Calculated properties

[a learned potential, quasi-harmonic to first order, on a structure that the potential relaxed and DFT didn't] rhombohedral AgAlO2 (silver aluminate) (No. 166): thermal expansion along c at 300 K by a learned potential = 4.0 10⁻⁶/K